Calculated properties

Ag2 Al1 Mn1 Te4 (I-4, No. 82), at 300 K by r2SCAN+rVV10 (remark: metallic, and in good metals electrons carry most of the heat; the lattice part leaves out scattering by electrons, so may be too high) => lattice thermal conductivity along the a axis within a single 100 nm grain 1.0 W m-1 K-1, κL ∥ b (within one 100 nm grain) 1.0 W m-1 K-1, intragranular κ_lat along the c axis (grain size 100 nm) 1.0 W m-1 K-1
tetragonal Ba2YCu3O6 (P4/mmm), at 300 K by r2SCAN => lattice thermal conductivity along the a axis within a single 100 nm grain 4.2 W m-1 K-1, κL ∥ b (within one 100 nm grain) 4.2 W m-1 K-1, intragranular κ_lat along the c axis (grain size 100 nm) 1.1 W m-1 K-1
Ru3 Sb2 Ti2 (R3m, No. 160), at 300 K by r2SCAN => lattice thermal conductivity along the a axis within a single 100 nm grain 7.7 W m-1 K-1, κL ∥ b (within one 100 nm grain) 7.7 W m-1 K-1, intragranular κ_lat along the c axis (grain size 100 nm) 5.5 W m-1 K-1
As1 Ga1 O4 (I4_1md, No. 109), at 300 K by r2SCAN => lattice thermal conductivity along the a axis within a single 100 nm grain 7.9 W m-1 K-1, κL ∥ b (within one 100 nm grain) 7.9 W m-1 K-1, intragranular κ_lat along the c axis (grain size 100 nm) 12 W m-1 K-1
La3 S6 Sc1 (Pnnm, No. 58), at 600 K by r2SCAN => lattice thermal conductivity along the a axis within a single 100 nm grain 0.76 W m-1 K-1, κL ∥ b (within one 100 nm grain) 0.74 W m-1 K-1, intragranular κ_lat along the c axis (grain size 100 nm) 1.6 W m-1 K-1
MgCoSnO4 (Imma), at 600 K by r2SCAN+U => lattice thermal conductivity along the a axis within a single 100 nm grain 5.1 W m-1 K-1, κL ∥ b (within one 100 nm grain) 7.0 W m-1 K-1, intragranular κ_lat along the c axis (grain size 100 nm) 5.0 W m-1 K-1
Cu1 Pb1 S3 Y1 (Pnma, No. 62), at 300 K by r2SCAN => lattice thermal conductivity along the a axis within a single 100 nm grain 0.69 W m-1 K-1, κL ∥ b (within one 100 nm grain) 0.98 W m-1 K-1, intragranular κ_lat along the c axis (grain size 100 nm) 0.31 W m-1 K-1
O5 U1 V1 (Pbcm, No. 57), at 600 K by r2SCAN+U => lattice thermal conductivity along the a axis within a single 100 nm grain 4.1 W m-1 K-1, κL ∥ b (within one 100 nm grain) 1.7 W m-1 K-1, intragranular κ_lat along the c axis (grain size 100 nm) 3.2 W m-1 K-1
LBO (LiB3O5), at 600 K by r2SCAN => lattice thermal conductivity along the a axis within a single 100 nm grain 2.5 W m-1 K-1, κL ∥ b (within one 100 nm grain) 2.6 W m-1 K-1, intragranular κ_lat along the c axis (grain size 100 nm) 3.7 W m-1 K-1
M'-TmTaO4, at 600 K by r2SCAN => lattice thermal conductivity along the a axis within a single 100 nm grain 3.0 W m-1 K-1, κL ∥ b (within one 100 nm grain) 2.0 W m-1 K-1, intragranular κ_lat along the c axis (grain size 100 nm) 3.1 W m-1 K-1
As1 Ca1 Mg2 P1 (P3m1, No. 156), at 600 K by r2SCAN => lattice thermal conductivity along the a axis within a single 100 nm grain 2.6 W m-1 K-1, κL ∥ b (within one 100 nm grain) 2.6 W m-1 K-1, intragranular κ_lat along the c axis (grain size 100 nm) 1.7 W m-1 K-1
Be1 Se4 Zn3 (I-42m, No. 121), at 300 K by r2SCAN => lattice thermal conductivity along the a axis within a single 100 nm grain 6.6 W m-1 K-1, κL ∥ b (within one 100 nm grain) 6.6 W m-1 K-1, intragranular κ_lat along the c axis (grain size 100 nm) 5.7 W m-1 K-1
Ge1 O2 (Pna2_1, No. 33), at 600 K by r2SCAN => lattice thermal conductivity along the a axis within a single 100 nm grain 2.1 W m-1 K-1, κL ∥ b (within one 100 nm grain) 2.7 W m-1 K-1, intragranular κ_lat along the c axis (grain size 100 nm) 2.3 W m-1 K-1
CdAl4Sb4S (R3m), at 300 K by r2SCAN+rVV10 => lattice thermal conductivity along the a axis within a single 100 nm grain 7.9 W m-1 K-1, κL ∥ b (within one 100 nm grain) 7.9 W m-1 K-1, intragranular κ_lat along the c axis (grain size 100 nm) 2.4 W m-1 K-1
Gd1 Nb1 O4 (P2/c, No. 13), at 600 K by r2SCAN => lattice thermal conductivity along the a axis within a single 100 nm grain 2.8 W m-1 K-1, κL ∥ b (within one 100 nm grain) 2.5 W m-1 K-1, intragranular κ_lat along the c axis (grain size 100 nm) 3.1 W m-1 K-1
As1 Ba2 Ga1 O1 (P2_1/m, No. 11), at 300 K by r2SCAN+rVV10 => lattice thermal conductivity along the a axis within a single 100 nm grain 1.1 W m-1 K-1, κL ∥ b (within one 100 nm grain) 1.6 W m-1 K-1, intragranular κ_lat along the c axis (grain size 100 nm) 1.0 W m-1 K-1